rock-salt CaS, (111) biaxial strain, ε = -0.8% by PBE+D3 => energy relative to the unstrained cell 1.109 meV/atom, mean in-plane stress, positive in tension -0.926 GPa
K2NbBr4F2 (#12) by DFT (PBEsol) => strongest hopping in the frontier d bands 0.061 eV, spread of the frontier d orbitals' levels 0.00 eV, width of the frontier d band 0.53 eV, dimensions in which the strong hoppings join the ions 2
Pt2Si (Fmmm), Ni substituting for Pt, under +1.2% of biaxial strain in the (110) plane, 1 in 16 by DFT (PBEsol) => lattice constant a 5.485 Å, lattice constant b 5.622 Å, lattice constant c 6.022 Å, mean distance from the doped site to its 10 nearest neighbours 2.668 Å, change in volume per atom -0.628 %
Li3NiOF3 (P4/mmm) by HSE06 hybrid DFT => volume 8.5 Å³/atom
TiCl3 (#12) by r²SCAN+rVV10 => largest atomic moment 0.61 μB, magnetisation 0.00 T, lead of parallel spins over the best other order -102 meV per magnetic atom
YbNiIn2 (#63) by r2SCAN meta-GGA => net moment 0.00 μB/atom
Tl2Sr2O3 (I213) by r2SCAN meta-GGA => net moment 0.00 μB/atom
Cs2SnBiAs (#12) by DD-r²SCANH with spin-orbit coupling => excess of the least direct gap over the band gap by DD-r2SCANH 0.03 eV
ZrRhBi (F-43m) by PBEsol, at 300 K with vibrations => volume at 300 K with vibrations by PBEsol 21.61 Å³ per atom
matlockite-type BaFI (P4/nmm), (100) surface, 6.9 Å film by DFT (PBE) => calculated band gap 3.54 eV
VNbC2 (#187) by PET-OMat-S (machine-learned potential) => lowest optical phonon at the zone centre (negative if imaginary) 247.1 cm⁻¹
CdS (#194) by r²SCANh => calculated smallest direct gap 1.958 eV; vs lab value: CdS (P63mc): band gap 2.4 eV (bulk)